Crystal & Space group & System & lab value & Theory & Result \\
\hline
Pd2Al3Sn & Pn-3m & - & - & DFT-r2SCAN & orientation-averaged linear thermal expansion coefficient α$_{L}$(300 K) 10.34 ×10⁻⁶ K⁻¹; Grüneisen constant γ at room temperature 1.731; heat capacity C$_{p}$ at room temperature 143.10 J/(mol K); entropy at 298.15 K 188.46 J/(mol K) \\
YCu4Si2 & Cmmm & - & - & DFT-r2SCAN & E_above_hull 35 meV atom⁻¹; cohesive energy E$_{c}$ 4.56 eV/atom; DOS(E$_{F}$) 0.27 per eV per atom; band value of the electronic specific heat coefficient 4.48 mJ/(mol K²); ρ$_{calc}$ 6.55 g cm⁻³ \\
BaMoS$_{3}$ & #221 & - & - & PBEsol+DMFT & coefficient of the T-linear term in the electronic heat capacity 8.295 mJ/(mol K²) \\
Ca$_{2}$ZnN$_{2}$ & #139 & - & - & DFT-r2SCAN & phonon entropy S$_{ph}$(50 K) 5.5 J/(mol K); phonon entropy S$_{ph}$(100 K) 27.5 J/(mol K); phonon entropy S$_{ph}$(200 K) 75.5 J/(mol K); phonon entropy S$_{ph}$(298 K) 114.0 J/(mol K); phonon entropy S$_{ph}$(600 K) 192.5 J/(mol K); phonon entropy S$_{ph}$(1000 K) 254.0 J/(mol K) \\
Ba$_{3}$YTi$_{2}$O$_{9}$ & #164 & - & - & DFT-r2SCAN & E_above_hull 44 meV atom⁻¹; cohesive energy E$_{c}$ 6.30 eV/atom; DOS(E$_{F}$) 0.33 per eV per atom; band value of the electronic specific heat coefficient 11.9 mJ/(mol K²); ρ$_{calc}$ 5.79 g cm⁻³ \\
Zr$_{4}$PtCu & #97 & - & - & DFT-r2SCAN & E_above_hull 0.0 meV atom⁻¹; cohesive energy E$_{c}$ 5.87 eV/atom; DOS(E$_{F}$) 0.92 per eV per atom; band value of the electronic specific heat coefficient 12.96 mJ/(mol K²); ρ$_{calc}$ 8.79 g cm⁻³; ΔE$_{f}$ with SOC -0.480 eV/atom \\
WOF3 & P212121 & - & - & r2SCAN+U & isochoric heat capacity C$_{V}$ at T = 50 K 20.0 J/(mol K); isochoric heat capacity C$_{V}$ at T = 100 K 48.5 J/(mol K); isochoric heat capacity C$_{V}$ at T = 200 K 82.0 J/(mol K); isochoric heat capacity C$_{V}$ at T = 298 K 98.5 J/(mol K); isochoric heat capacity C$_{V}$ at T = 600 K 116.0 J/(mol K); isochoric heat capacity C$_{V}$ at T = 1000 K 121.5 J/(mol K) \\
BaCu3Al2 & Cmcm & - & - & DFT-r2SCAN & E_above_hull 4 meV atom⁻¹; cohesive energy E$_{c}$ 3.74 eV/atom; DOS(E$_{F}$) 0.46 per eV per atom; band value of the electronic specific heat coefficient 6.48 mJ/(mol K²); ρ$_{calc}$ 5.64 g cm⁻³ \\
RuPt$_{3}$ & #129 & pressurized to 5 GPa & - & PBEsol+DMFT & coefficient of the T-linear term in the electronic heat capacity 14.740 mJ/(mol K²) \\
MnInAlS$_{4}$ & #62 & - & - & harmonic phonons (r2SCAN, with PBEsol+U's Born charges) & ratio of upper to lower edge energy of the lowest-energy phonon gap with the r2SCAN meta-GGA (taken as 1 if gapless) 1.11; DFT-r2SCAN zero point energy 41.0 meV atom⁻¹; entropy of lattice vibrations at 298 K at the r2SCAN level 202.3 J/(mol K); harmonic vibrational heat capacity at 298 K calculated with r2SCAN 156.1 J/(mol K) \\
ZrNb$_{2}$N$_{3}$ & #155 & - & - & PBEsol+DMFT & coefficient of the T-linear term in the electronic heat capacity 4.902 mJ/(mol K²) \\
CoNi$_{2}$ & #139 & under biaxial strain of -0.5% in the (001) plane & - & PBEsol+DMFT & coefficient of the T-linear term in the electronic heat capacity 71.85 mJ/(mol K²) \\
Fe$_{5}$Co$_{3}$ & #229 & - & - & r2SCAN, quasi-harmonic to first order, at constant pressure, with the electrons' part, if any & constant-pressure heat capacity C$_{p}$ at room temperature computed with the r2SCAN functional 183.2 J/(mol K) \\
PuPb$_{3}$ & #221 & - & density 12.86 g/cm³ (probably ordered AuCu3 type, X-ray) & DFT-r2SCAN & E_above_hull 0.0 meV atom⁻¹; cohesive energy E$_{c}$ 3.28 eV/atom; DOS(E$_{F}$) 1.18 per eV per atom; band value of the electronic specific heat coefficient 11.12 mJ/(mol K²); ρ$_{calc}$ 12.5 g cm⁻³; ΔE$_{f}$ with SOC -0.346 eV/atom \\
Mg$_{2}$CdZn$_{2}$Te$_{5}$ & #119 & - & - & r2SCAN+rVV10, harmonic & DFT-r2SCAN zero point energy 25.1 meV atom⁻¹; entropy of lattice vibrations at 298 K at the r2SCAN level 415 J/(mol K) \\
CuZnRhO$_{4}$ & #74 & - & - & DFT-r2SCAN & isochoric heat capacity C$_{V}$ at T = 50 K 14.7 J/(mol K); isochoric heat capacity C$_{V}$ at T = 100 K 48.3 J/(mol K); isochoric heat capacity C$_{V}$ at T = 200 K 103.6 J/(mol K); isochoric heat capacity C$_{V}$ at T = 298 K 133.7 J/(mol K); isochoric heat capacity C$_{V}$ at T = 600 K 162.4 J/(mol K); isochoric heat capacity C$_{V}$ at T = 1000 K 170.1 J/(mol K) \\
Sr$_{3}$Au$_{2}$As$_{4}$ & #12 & - & - & r2SCAN+rVV10 & E_above_hull 79 meV atom⁻¹; cohesive energy E$_{c}$ 3.79 eV/atom; DOS(E$_{F}$) 0.09 per eV per atom; band value of the electronic specific heat coefficient 1.89 mJ/(mol K²); ρ$_{calc}$ 7.06 g cm⁻³; ΔE$_{f}$ with SOC -0.942 eV/atom \\
Co$_{2}$NiGa & #123 & in the unit cell of Pt$_{2}$NiGa & - & PBEsol+DMFT & coefficient of the T-linear term in the electronic heat capacity 122.24 mJ/(mol K²) \\
Ca4Se3S & P2/c & - & - & r2SCAN+rVV10 & phonon entropy S$_{ph}$(50 K) 20.0 J/(mol K); phonon entropy S$_{ph}$(100 K) 80.8 J/(mol K); phonon entropy S$_{ph}$(200 K) 188.0 J/(mol K); phonon entropy S$_{ph}$(298 K) 260.8 J/(mol K); phonon entropy S$_{ph}$(600 K) 396.0 J/(mol K); phonon entropy S$_{ph}$(1000 K) 497.6 J/(mol K) \\
TiVSi$_{2}$As$_{2}$ & #99 & - & - & DFT-r2SCAN & E_above_hull 59 meV atom⁻¹; cohesive energy E$_{c}$ 4.62 eV/atom; DOS(E$_{F}$) 0.38 per eV per atom; band value of the electronic specific heat coefficient 5.34 mJ/(mol K²); ρ$_{calc}$ 5.64 g cm⁻³ \\
Fe4ZnGa3 & R-3m & -2.4% uniaxial strain along [1-100] & - & PBEsol+DMFT & coefficient of the T-linear term in the electronic heat capacity 76.832 mJ/(mol K²) \\
TiVC & #129 & in the unit cell of TiVN & - & PBEsol+DMFT & coefficient of the T-linear term in the electronic heat capacity 7.179 mJ/(mol K²) \\
Ni$_{6}$Zn$_{2}$N & #123 & - & - & PBEsol+DMFT & coefficient of the T-linear term in the electronic heat capacity 23.427 mJ/(mol K²) \\
Na$_{3}$IrO$_{4}$ & #65 & - & - & DFT-r2SCAN & isochoric heat capacity C$_{V}$ at T = 50 K 21.6 J/(mol K); isochoric heat capacity C$_{V}$ at T = 100 K 63.2 J/(mol K); isochoric heat capacity C$_{V}$ at T = 200 K 127.2 J/(mol K); isochoric heat capacity C$_{V}$ at T = 298 K 158.4 J/(mol K); isochoric heat capacity C$_{V}$ at T = 600 K 187.2 J/(mol K); isochoric heat capacity C$_{V}$ at T = 1000 K 195.2 J/(mol K) \\
La2Sc3Pt4 & P21/c & - & - & DFT-r2SCAN & E_above_hull 0.0 meV atom⁻¹; cohesive energy E$_{c}$ 5.96 eV/atom; DOS(E$_{F}$) 0.78 per eV per atom; band value of the electronic specific heat coefficient 16.56 mJ/(mol K²); ρ$_{calc}$ 10.02 g cm⁻³; ΔE$_{f}$ with SOC -1.202 eV/atom \\
SrPt$_{12}$B$_{6}$ & #166 & - & - & DFT-r2SCAN & E_above_hull 83 meV atom⁻¹; cohesive energy E$_{c}$ 5.99 eV/atom; DOS(E$_{F}$) 0.30 per eV per atom; band value of the electronic specific heat coefficient 13.3 mJ/(mol K²); ρ$_{calc}$ 14.72 g cm⁻³; ΔE$_{f}$ with SOC -0.315 eV/atom \\
Co$_{2}$AlSi$_{2}$ & #164 & under biaxial strain of +0.75% in the (10-10) plane & - & PBEsol+DMFT & coefficient of the T-linear term in the electronic heat capacity 3.910 mJ/(mol K²) \\
Ta$_{3}$NbW$_{2}$Co$_{2}$ & #25 & - & - & PBEsol+DMFT & coefficient of the T-linear term in the electronic heat capacity 23.000 mJ/(mol K²) \\
Ac3N3Br & R-3 & - & - & r2SCAN+rVV10 & E_above_hull 95 meV atom⁻¹; cohesive energy E$_{c}$ 5.37 eV/atom; DOS(E$_{F}$) 0.31 per eV per atom; band value of the electronic specific heat coefficient 5.18 mJ/(mol K²); ρ$_{calc}$ 7.22 g cm⁻³; ΔE$_{f}$ with SOC -1.468 eV/atom \\
Pd$_{5}$Cu$_{2}$Au$_{4}$ & #12 & - & - & DFT-r2SCAN & E_above_hull 33 meV atom⁻¹; cohesive energy E$_{c}$ 3.91 eV/atom; DOS(E$_{F}$) 0.48 per eV per atom; band value of the electronic specific heat coefficient 12.3 mJ/(mol K²); ρ$_{calc}$ 14.27 g cm⁻³; ΔE$_{f}$ with SOC -0.099 eV/atom \\
Y$_{3}$GaTe$_{2}$ & #12 & - & - & r2SCAN, harmonic, at constant volume & harmonic vibrational heat capacity at 298 K calculated with r2SCAN 144.6 J/(mol K) \\
Rh$_{2}$OS$_{2}$ & #154 & - & - & PET-MAD, harmonic, at constant volume, on a structure that the potential relaxed and DFT didn't & constant-volume heat capacity C$_{V}$ at 298 K (MLIP, harmonic approximation) 100.5 J/(mol K) \\